When NiMnCr₂O₆ (space group R3) is calculated with r2SCAN+U, the Δa/a (%) per 1% ΔV/V is 0.31 and the linear strain along c (%) per 1% increase in volume is 0.38. We ran r2SCAN+rVV10 on NaSn₂Cl₅ (space group Pnnm) and found that its Δa/a (%) per 1% ΔV/V is 0.49, its Δb/b (%) per 1% ΔV/V is 0.24 and its linear strain along c (%) per 1% increase in volume is 0.27.